We ran r²SCAN on NiV₄Ba₅O₁₅ (space group Cmmm) (remark: another spin order may be lower) and found that its magnetic moment is 4.03 μB/formula unit.
When EuBi2O4I (space group P4/mmm) is calculated with r²SCAN (remark: other calculations of this phase find no net moment), the magnetic moment is 6.0 μB/formula unit.
We ran PBEsol+SOC on FeTi₂F₉ (space group P-3m1) (remark: another spin order may be lower) and found that its magnetic moment is 3.00 μB/formula unit.
We ran r²SCAN+U on ZrFe₂Ag₂O₅ (space group P1) and found that its magnetic moment is 0.33 μB/formula unit.
We ran PBE+U on Ba4La2Ni6O13 (space group Fmmm) (remark: another spin order may be lower) and found that its magnetic moment is 12.0 μB/formula unit.
We ran PBE on Mn₆Sr₂As₅ (space group I4/mmm) and found that its magnetic moment is 0.00 μB/formula unit.
When NbTa₄CrSi₆ (space group P2/m) is calculated with LDA (remark: another spin order may be lower), the magnetic moment is 2.21 μB/formula unit.
When CsCl-type TiCu is calculated with revPBE (remark: doubtful), the magnetic moment is 0.90 μB/formula unit.
We ran PBEsol on CsCl-type CoHf (remark: not the ground state) and found that its magnetic moment is 0.70 μB/formula unit.
When MoFe (space group Pm-3m) is calculated with PBEsol (remark: another spin order may be lower), the magnetic moment is 1.85 μB/formula unit.
When Sn₃Li₄O₈ (space group R-3m) is calculated with r²SCAN, the magnetic moment is 0.00 μB/formula unit.
When B20 chromium monosilicide is calculated with PBEsol, the magnetic moment is 0.53 μB/formula unit.
When NaNi2SbO4 (space group P4/nmm) is calculated with r²SCAN (remark: another spin order may be lower), the magnetic moment is 3.00 μB/formula unit.
When CaScGa2 (space group Pmmn) is calculated with PBE, the magnetic moment is 0.00 μB/formula unit.
When Mg3Y2Mn (space group P4/mmm) is calculated with PBEsol+SOC (remark: another spin order may be lower), the magnetic moment is 3.31 μB/formula unit.
We ran PBE on LuCN₂Cl (space group Cmmm) and found that its magnetic moment is 0.00 μB/formula unit.
When Ru₃Y₃SiAs₂ (space group P-62m) is calculated with r²SCAN, the magnetic moment is 0.00 μB/formula unit.
When ZnFeRuY₂ (space group Imm2) is calculated with HSEsol (remark: another spin order may be lower), the magnetic moment is 2.55 μB/formula unit.
We ran TPSS on L12-ordered Fe₃Pt and found that its magnetic moment is 8.60 μB/formula unit.
When Pb₄Mn (space group Fmmm) is calculated with MVS (remark: not the ground state), the magnetic moment is 0.00 μB/formula unit.
We ran r²SCAN+U+rVV10 on TiO₂ (titanium(IV) oxide) (space group P-31m) and found that its magnetic moment is 0.00 μB/formula unit.
We ran r²SCAN on CoFeTaTi (space group F-43m) (remark: another spin order may be lower) and found that its magnetic moment is 1.86 μB/formula unit.
We ran r²SCAN on SnAuLa (space group P6₃mc) and found that its magnetic moment is 0.00 μB/formula unit.
When FeScBi₂O₆ (space group Cm) is calculated with RPBE (remark: another spin order may be lower), the magnetic moment is 5.0 μB/formula unit.
We ran rev-vdW-DF2 on GeSiO₃ (space group R-3) and found that its magnetic moment is 0.00 μB/formula unit.
We ran PBE on Os₃PrB₂ (space group P6/mmm) (remark: 4f moments left out) and found that its magnetic moment is 0.00 μB/formula unit.
When Mg2NCl (space group R-3m) is calculated with r²SCAN+rVV10, the magnetic moment is 0.00 μB/formula unit.
When Mg₁₆Sr₇NaO₂₄ (space group Cm) is calculated with PBE0 (remark: the magnetic order is undecided), the magnetic moment is 1.00 μB/formula unit.
We ran r²SCANh on Sr₁₆Ge₇WO₃₂ (space group P1) and found that its magnetic moment is 0.00 μB/formula unit.
When MnFe2Ni9 (space group Cmmm) is calculated with vdW-DF-cx (remark: another spin order may be lower), the magnetic moment is 14.58 μB/formula unit.
When As2TeSe2 (space group C2/m) is calculated with r²SCAN+rVV10, the magnetic moment is 0.00 μB/formula unit.
When RuSr₂H₆ (space group Fm-3m) is calculated with r²SCANh, the magnetic moment is 0.00 μB/formula unit.